First-principles data

| Formula | Space group | Case | Method | Remark | Result |
|---|---|---|---|---|---|
| pyrite-type ZnO<sub>2</sub>(210) surface | - | top layer half a layer of O, then half a layer of Zn, half a layer of O, half a layer of O, half a layer of Zn, half a layer of O and O, from the bulk band edges | HSE | - | surface electron affinity 2.0 eV |
| CoPt4 | R-3m | - | r²SCAN | - | states at Fermi level with spin-orbit coupling 1.16 per eV per atom; cohesive energy with spin-orbit coupling 5.09 eV/atom |
| monoclinic TlPdF<sub>4</sub> | C2/c | - | r²SCAN | - | Neel temperature 56 K; mean field temperature 130 K; Curie Weiss temperature -130 K; magnon bandwidth 67 meV; fastest magnon speed 28 km/s |
| tetragonal KMgP | P4/nmm | T/K = 300 | r²SCAN | - | median speed (heat carriers along the worst direction) 1.7 km/s; median lifetime (heat carriers along the worst direction) 9.1 ps |
| Na4AgAuAs2 | C2/m | - | HSE | - | calculated band gap 1.0 eV |
| rhombohedral K<sub>4</sub>CdAs<sub>2</sub> | R-3m | - | BLYP+D3(BJ) | - | formation energy -0.6 eV/atom |
| tetragonal Sr<sub>2</sub>RhCoSi<sub>2</sub> | P-4m2 | - | r²SCAN | - | volume 24 Å³/atom |
| monoclinic Ti<sub>3</sub>Bi | P2<sub>1</sub>/m | - | r²SCAN | - | states at the Fermi level 1.02 per eV per atom |
| CuZn(110)/tantalum pentoxide (100) | - | - | r²SCAN+rVV10 with HSE06 band edges | - | electron barrier 0.54 eV |
| monoclinic CaMgGe<sub>2</sub>O<sub>6</sub> | C2/c | point defect Eu<sub>Ca</sub>, Δμ at the growth limit of lowest defect ΔH<sub>f</sub> | r²SCAN with HSE06 band edges | - | formation energy with Fermi level in mid gap -0.57 eV |
| amorphous La<sub>20</sub>Al<sub>20</sub>O<sub>60</sub> (at.%) | - | point defect O<sub>i</sub>, site-averaged | HSE | this method failed its lab check; a learned potential made the glass | effective correlation energy U (charge 0) 1.42 eV; effective correlation energy U (charge -1) -0.82 eV |
| tetragonal LiMn<sub>2</sub>GaO<sub>4</sub> | I-42m | - | GGA-PBEsol | not the ground state | shear modulus (Hill average) 28.14 GPa; Young's modulus (Hill average) 77.35 GPa; elastic constant C11 119.1 GPa; elastic constant C12 87.31 GPa; elastic constant C13 95.74 GPa; elastic constant C33 135.9 GPa |
| monoclinic SrBiO<sub>3</sub>(10-1) surface | - | top layer O, then O and O | r²SCAN | - | surface energy 0.8 J/m2 |
| rhombohedral Cu<sub>3</sub>NbTe<sub>3</sub>Se | R3m | - | HSE06 with spin–orbit coupling | - | undoped carriers of each sign (900 K) 1.9e+16 per cm³ |
| AgCu5 | R32 | - | GGA-PBEsol | - | bulk modulus 155 GPa |
| monoclinic Ba<sub>2</sub>EuPaO<sub>6</sub> | P2<sub>1</sub>/c | - | r²SCAN shifted to the HSE06 gap | - | refractive index at 589 nm (perpendicular to the ab plane) 1.95; refractive index at 589 nm (along b) 1.96; refractive index at 589 nm (along a) 1.97 |
| orthorhombic CuNbS<sub>3</sub> | Pnma | - | HSE | - | calculated band gap 1.0 eV |
| Eu2AgAuAs2 | P-6m2 | +3% uniaxial strain along [1-100] | r²SCAN | - | magnetic moment 2.3 μB/atom |
| rhombohedral MnIn<sub>2</sub>HfO<sub>6</sub> | R3 | - | r²SCAN+U | - | bulk over shear modulus 2.73; longitudinal sound speed 5.83 km/s; transverse sound speed 2.89 km/s; mean sound speed 3.25 km/s; Debye temperature 416 K; minimum lattice thermal conductivity 1.2 W/(m K) |
| tetragonal LaRhPtGa<sub>2</sub> | P4/nmm | - | r²SCAN | - | bulk modulus 129 GPa |
| orthorhombic TaMoAuPt | Pmmm | fixed TaMoRhPt cell | WC | - | density of states within about 0.2 eV of the Fermi level 0.987 states/eV per atom; mean Fermi velocity 3.416 10⁵ m/s |
| zinc(0001)/SrO-terminated strontium titanate (001) | - | - | r²SCAN+rVV10 with HSE06 band edges | - | electron barrier 0.72 eV |
| C12H12Br4CuN2 | P-1 | at 4 GPa | r²SCAN+D3(BJ) | - | longest distance from Cu to its first shell of neighbours 2.446 Å; change in volume -14.70 % |
| P4<sub>2</sub>/mnm titanium dioxide (100) on top of P6<sub>3</sub>/mmc BaAgP(10-12), coincidence cell 2 | - | - | r²SCAN+rVV10 | - | work of separation 1.06 J/m²; shortest distance across 2.41 Å; interface dipole 2.00 eV |